r2SCAN meta-GGA run on Nb5Mo4Co in P4/mmm finished: ħω_p = 5.64 eV, root-mean-square Fermi velocity = 5.54 ×10⁵ m/s, ρλ = 9.63 ×10⁻¹⁶ Ω m², minimum plasma energy ħω_p = 4.36 eV, largest principal plasma frequency = 6.18 eV, ρλ along the most favorable axis = 8.03 ×10⁻¹⁶ Ω m²
r2SCAN meta-GGA run on C1 Co2 Nd2 Si1 in Immm, #71 finished: C11 = 208 GPa, C12 = 106 GPa, C13 = 77.5 GPa, C22 = 226 GPa, C23 = 20.2 GPa, C33 = 166 GPa